Simulation summary

Pt6Sc4TiV (space group C2/m, No. 12) | AM05 (remark: another spin order may be lower) | total magnetic moment 3.06 μB per formula unit
GdGaAl (space group P63/mmc) | PBE | net magnetic moment 0.00 μB/formula unit